Calculated properties

Crystal; Space group; Method; Result
MoAlSi; #153; DFT-r2SCAN; total magnetic moment 0.00 μB per formula unit
NaAlSi; #129; DFT-PBE; total magnetic moment per formula unit 0.00 μB
MnAu12Zn3; #187; DFT-r2SCAN; total magnetization 0.00 μB per formula unit
Cs2NiPu3O12; #166; DFT-r2SCAN; M_tot per f.u. 6.00 μ_B